DFT results

Q: What does r²SCAN give for Pb₂FeTaO₆ (R3)?
A: The conventional cell volume (hexagonal axes, 30 atoms) is 390.3 Å³.

Task: estimate the rev-vdW-DF2 result for HoIr (Pm-3m).
Answer: unit-cell volume (Z = 1) 38.76 Å³

Task: estimate the r²SCAN result for Fe₄Rh₃Ir₉ (Pm3̄m).
Answer: unit cell volume (32 atoms) 438.4 Å³ and volume per atom 13.70 Å³

Q: What does GGA-PBEsol give for InGaAl2O6 (Cm)?
A: The unit cell volume (20 atoms) is 216.9 Å³ and the volume per atom is 10.84 Å³.

Q: What does GGA-PBEsol give for AgRhS₂ (P3̄m1)?
A: The unit cell volume is 66.23 Å³ and the number of formula units Z is 1.

Task: estimate the r²SCAN+rVV10 result for Hg₂Sb₃ (P3̄1m).
Answer: unit cell volume 337.2 Å³ and number of atoms in the cell 10

Q: What does DFT-LDA give for ScZr₂Mg (I4̄m2)?
A: The volume of the conventional unit cell (Z = 2) is 167.9 Å³ and the volume per atom is 20.99 Å³.

Task: estimate the r²SCAN result for KGaSiO4 (P31c).
Answer: unit cell volume 206.9 Å³ and number of formula units Z 2

Task: estimate the r²SCAN+U result for Al₅CrO₈(OH)₂ (P1).
Answer: cell volume V 144.2 Å³, number of atoms in the cell 18 and volume per atom 8.010 Å³

Q: What does PET-OMat-S (machine-learned potential) give for Si₈Ge₅CSn₂ (Pm)?
A: The unit cell volume is 344.5 Å³, the number of formula units Z is 1 and the volume per atom is 21.53 Å³.

Q: What does r²SCAN+rVV10 give for Na₃AlBi₂ (Ibam)?
A: The unit cell volume (Z = 4) is 695.3 Å³.

Task: estimate the r²SCAN result for HfSi2 (P6/mmm).
Answer: volume of the unit cell 48.35 Å³ and number of atoms in the cell 3

Task: estimate the r²SCAN result for SrTe₂O₇ (P2₁2₁2₁).
Answer: volume of the unit cell (Z = 4) 595.6 Å³

Q: What does r²SCAN give for Fe₃Ga₂Si₄ (Cmcm)?
A: The volume of the conventional unit cell (36 atoms) is 441.3 Å³.

Task: estimate the r²SCAN result for PbSbF₉ (C2/c).
Answer: conventional cell volume (Z = 4) 702.7 Å³

Task: estimate the GGA-PBE result for Mn4H5 (P-42m).
Answer: unit-cell volume (9 atoms) 68.40 Å³

Q: What does rev-vdW-DF2 give for trippkeite (CuAs₂O₄)?
A: The conventional cell volume is 418.8 Å³ and the number of atoms in the cell is 28.

Task: estimate the r²SCAN result for Pt2GeSi2 (P21/m).
Answer: volume of the unit cell (Z = 2) 170.9 Å³

Task: estimate the r²SCAN result for La₃GdHf₄O₁₄ (R3̄m).
Answer: conventional cell volume (hexagonal axes) 922.7 Å³ and number of formula units Z 3

Task: estimate the GGA-PBEsol result for ZrZn₂Al (P4/mmm).
Answer: volume of the conventional unit cell (Z = 1) 64.80 Å³

Task: estimate the GGA-PBEsol result for Ba₂Ca₂PBiS (I4mm).
Answer: cell volume V (Z = 2) 455.4 Å³

Task: estimate the PBE+U result for Cr3Ag4CdO8 (R-3m).
Answer: unit cell volume (hexagonal axes, Z = 3) 586.1 Å³ and volume per atom 12.21 Å³

Task: estimate the PET-MAD-S 1.6 (machine-learned potential) result for ordered In₂.₅Al₀.₅N₂As (P3m1).
Answer: unit-cell volume 220.4 Å³ and number of atoms in the cell 12

Task: estimate the GGA-PBEsol result for NbRu₂Ni (P4/mmm).
Answer: cell volume V 53.85 Å³ and number of formula units Z 1

Task: estimate the rVV10 result for KGaSSe (P6̄m2).
Answer: cell volume V (8 atoms) 232.8 Å³

Q: What does DFT-LDA give for CaMg₅Ge₂O₂ (Imm2)?
A: The unit-cell volume is 315.2 Å³, the number of atoms in the cell is 20 and the volume per atom is 15.76 Å³.

Task: estimate the r²SCAN+U+rVV10 result for HfTaMoO₆ (P2₁/c).
Answer: unit cell volume 428.8 Å³, number of atoms in the cell 36 and volume per atom 11.91 Å³

Task: estimate the HISS result for Ir (I4/mmm).
Answer: unit cell volume 28.59 Å³ and number of atoms in the cell 2

Q: What does HSE give for Ni4MnGe3 (Im-3m) (remark: not the ground state)?
A: The cell volume V (Z = 2) is 196.9 Å³.

Q: What does HSE give for Ag₂Nb(S₂)(P₂S₆) (Pnma)?
A: The unit cell volume is 2284 Å³ and the number of atoms in the cell is 104.

Task: estimate the r²SCAN result for Y₃MgZnGa (Cm).
Answer: unit cell volume 287.2 Å³ and number of formula units Z 2

Task: estimate the r²SCAN result for NaSrPb₃B₃N₆ (R3̄m).
Answer: cell volume V (hexagonal axes, 42 atoms) 649.1 Å³